crystal & space group & functional & result \\
\hline
rhombohedral Y3Rh4Sn & R-3m & r²SCAN & electrons per atom (filled shells, Sn 5p) 2.7; band centre from the Fermi level (filled shells, Sn 5p) -3.70 eV \\
tetragonal BaMoCoP2 & I-4m2 & r²SCAN & electrons per atom (filled shells, Ba 5p) 6.0; band centre from the Fermi level (filled shells, Ba 5p) -14.08 eV; electrons per atom (filled shells, Mo 4d) 5.6; band centre from the Fermi level (filled shells, Mo 4d) -2.82 eV; electrons per atom (filled shells, Co 3d) 7.9; band centre from the Fermi level (filled shells, Co 3d) -2.15 eV \\
orthorhombic C4H5BrN2S & Pca2_1 & r²SCAN+rVV10 & electrons per atom (filled shells, C 2p) 2.5; band centre from the valence band top (filled shells, C 2p) -5.92 eV; electrons per atom (filled shells, H 1s) 0.6; band centre from the valence band top (filled shells, H 1s) -6.86 eV; electrons per atom (filled shells, N 2p) 3.3; band centre from the valence band top (filled shells, N 2p) -6.86 eV \\
triclinic ZrSeSI2 & P-1 & r²SCAN+rVV10 & electrons per atom (filled shells, Zr 4d) 2.8; electrons per atom (filled shells, Se 4p) 4.1; band centre from the valence band top (filled shells, Se 4p) -2.78 eV; electrons per atom (filled shells, S 3p) 4.3; band centre from the valence band top (filled shells, S 3p) -3.40 eV; electrons per atom (filled shells, I 5p) 5.3 \\
tetragonal SrMgAgSn2 & I-4m2 & r²SCAN & electrons per atom (filled shells, Ag 4d) 9.8; band centre from the Fermi level (filled shells, Ag 4d) -5.04 eV; electrons per atom (filled shells, Sn 5s) 1.6; band centre from the Fermi level (filled shells, Sn 5s) -7.63 eV; electrons per atom (filled shells, Sn 5p) 3.7; band centre from the Fermi level (filled shells, Sn 5p) -2.36 eV \\
monoclinic Pd4AgSn & C2/m & r²SCAN & electrons per atom (filled shells, Sn 5p) 2.5; band centre from the Fermi level (filled shells, Sn 5p) -4.16 eV \\
HfRu2Zn & P4/mmm & r²SCAN & electrons per atom (filled shells, Hf 5d) 2.9; band centre from the Fermi level (filled shells, Hf 5d) -2.45 eV; electrons per atom (filled shells, Ru 4d) 7.6; band centre from the Fermi level (filled shells, Ru 4d) -1.94 eV; electrons per atom (filled shells, Zn 3d) 9.9; band centre from the Fermi level (filled shells, Zn 3d) -6.85 eV \\
Ca3Bi2 & P-3m1 & r²SCAN+rVV10 & electrons per atom (filled shells, Bi 6s) 1.8; band centre from the valence band top (filled shells, Bi 6s) -10.26 eV; electrons per atom (filled shells, Bi 6p) 5.0; band centre from the valence band top (filled shells, Bi 6p) -1.69 eV \\
YbCrF5 & C2/c & r²SCAN+U & electrons per atom (filled shells, Yb 5d) 0.7; band centre from the Fermi level (filled shells, Yb 5d) -7.35 eV; electrons per atom (filled shells, Yb 4f) 13.5; band centre from the Fermi level (filled shells, Yb 4f) -0.97 eV; electrons per atom (filled shells, Cr 3d) 4.0; band centre from the Fermi level (filled shells, Cr 3d) -4.01 eV \\
Zr2TiTe6 & C2/m & r²SCAN+rVV10 & electrons per atom (filled shells, Zr 4d) 2.9; electrons per atom (filled shells, Ti 3d) 2.7; band centre from the Fermi level (filled shells, Ti 3d) -2.40 eV; electrons per atom (filled shells, Te 5s) 1.8; band centre from the Fermi level (filled shells, Te 5s) -11.13 eV; electrons per atom (filled shells, Te 5p) 4.4 \\
Ru-1212 (Sr2GdCu2RuO8) & P4/mmm & r²SCAN+U & electrons per atom (filled shells, Gd 5d) 1.2; band centre from the valence band top (filled shells, Gd 5d) -3.34 eV; electrons per atom (filled shells, Gd 4f) 7.1; band centre from the valence band top (filled shells, Gd 4f) -2.95 eV; electrons per atom (filled shells, Cu 3d) 9.2; band centre from the valence band top (filled shells, Cu 3d) -3.72 eV \\
Ta3MnFe2 & Cmmm & r²SCAN & electrons per atom (filled shells, Ta 5d) 4.0; band centre from the Fermi level (filled shells, Ta 5d) -2.84 eV; electrons per atom (filled shells, Mn 3d) 6.0; band centre from the Fermi level (filled shells, Mn 3d) -1.97 eV; electrons per atom (filled shells, Fe 3d) 6.9; band centre from the Fermi level (filled shells, Fe 3d) -2.17 eV \\
trigonal BaMgZn2Ge2 & P-3m1 & r²SCAN & electrons per atom (filled shells, Ge 4p) 4.2; band centre from the Fermi level (filled shells, Ge 4p) -2.66 eV \\
tetragonal Ba2Bi4Sb & I4/mmm & r²SCAN+rVV10 & electrons per atom (filled shells, Ba 5p) 6.0; band centre from the Fermi level (filled shells, Ba 5p) -13.63 eV; electrons per atom (filled shells, Bi 6s) 1.9; band centre from the Fermi level (filled shells, Bi 6s) -10.52 eV; electrons per atom (filled shells, Bi 6p) 3.6; band centre from the Fermi level (filled shells, Bi 6p) -2.06 eV \\
orthorhombic Co8Ge2B3 & Pmmn & r²SCAN & electrons per atom (filled shells, Co 3d) 7.8; band centre from the Fermi level (filled shells, Co 3d) -2.49 eV; electrons per atom (filled shells, Ge 4s) 1.4; band centre from the Fermi level (filled shells, Ge 4s) -9.99 eV; electrons per atom (filled shells, Ge 4p) 3.1; band centre from the Fermi level (filled shells, Ge 4p) -4.75 eV \\
La2InGa2 & Cmmm & r²SCAN & electrons per atom (filled shells, La 5d) 2.1; band centre from the Fermi level (filled shells, La 5d) -1.58 eV; electrons per atom (filled shells, La 4f) 0.1; band centre from the Fermi level (filled shells, La 4f) -1.15 eV; electrons per atom (filled shells, In 5s) 1.1; band centre from the Fermi level (filled shells, In 5s) -5.42 eV \\